- zirconium niobium nitride (Zr2NbN3) (C2/m): MACE-MPA-0 (machine-learned potential) volume of the unit cell (24 atoms) 283.6 Å³
- bismuth aluminum selenide (BiAlSe3) (R-3c): PBEsol volume of the unit cell (hexagonal axes, 30 atoms) 693.1 Å³, volume per atom 23.10 Å³